DFT results

NbBO4 (I41/amd) by GLLB-SC -> calculated E$_{g}$,dir − E$_{g}$ (GLLB-SC) 0.02 eV